Simulation summary

SmBiNb2O8 in C2 by DFT-r2SCAN (remark: 4f moments left out) -> total magnetization per formula unit 0.00 μ_B
Hf₅ZrC₆ in #12 by DFT-r2SCAN -> total magnetic moment 0.00 μB/formula unit
LaCo₂Zn₂ in #12 by DFT-r2SCAN -> total magnetic moment 0.00 μB/formula unit
TiBe12 in I4/mmm by rVV10 -> net magnetic moment 0.00 μB per formula unit
LiIrGa₃ in #166 by DFT-PBE -> total magnetic moment 0.00 μB per formula unit
Cs₅AuSn₄ in #2 by DFT-r2SCAN -> net moment 0.00 μB/formula unit
Li₄CrN₃ in #12 by DFT-r2SCAN -> net moment per formula unit 0.00 μB
CrSiTe₃ in #148 by PBE0 -> magnetic moment 3.0 μB per formula unit
CsFe2AuO5 in Cmme by r2SCAN+U -> total magnetic moment per formula unit 0.00 μB
Tc3Pt in Pm-3m by r2SCAN+rVV10 -> total magnetic moment 0.00 μB/formula unit
RbCoF3 in Pm-3m by LAK (remark: in its own antiferromagnetic order) -> total magnetic moment per formula unit 0.00 μB
CaIn₂O₄ in #227 by DFT-r2SCAN -> magnetic moment 0.00 μB per formula unit
RbLi₂PS₄ in #121 by r2SCAN+rVV10 -> magnetic moment 0.00 μB/formula unit
K2Cr3F9 in Amm2 by r2SCAN+U -> total spin moment 0.00 μB/formula unit
BiAsO₃ in #18 by DFT-r2SCAN -> total spin moment 0.00 μB/formula unit
InGa₂Hf₃Se₉ in #162 by r2SCAN+rVV10 -> magnetic moment per formula unit 0.00 μB
Ba2SrTi3O9 in P63/mmc by DFT-r2SCAN -> net magnetic moment 0.00 μB per formula unit
LiScU2O4Cl8 in C2/m by r2SCAN+rVV10 -> net moment 0.00 μB/formula unit
Ba3Mo2O8 in C2 by r2SCAN+U -> magnetic moment 0.00 μB per formula unit
Sn(OH)N in #36 by HSE06+D3 -> total spin moment 0.00 μB/formula unit
Bi₂LaFeO₆ in #146 by DFT-r2SCAN (remark: another spin order may be lower) -> net moment 5.03 μB/formula unit
K₂Rh₅B₄ in #69 by DFT-r2SCAN -> net magnetic moment 0.00 μB per formula unit
Hf₂MnIr in #123 by DFT-r2SCAN -> total spin moment per formula unit 0.00 μB
Mn₂GaAl₂Ge in #99 by r2SCAN+rVV10 (remark: another spin order may be lower) -> total magnetization per formula unit 4.23 μ_B